{"formula": "La2SnO", "sg": "P4/nmm, tetragonal", "xc": "r2SCAN+rVV10", "calculated Eg [eV]": 0.0}